Within r²SCAN, In₂BAl₂Sb₅ (Imm2, orthorhombic) (remark: without LO-TO splitting) is found to have a top optical phonon of 533 cm-1.